crystal, symmetry, theory, result
Ba6 Br2 S3 Se1, C2/m, r2SCAN+rVV10, bulk modulus B_0 41 GPa
Mn1 Sb2 Te6 Tl3, C2/m, r2SCAN+rVV10, saturation magnetic polarisation J_s 0.13 T; spin polarisation P(E_F) 79 %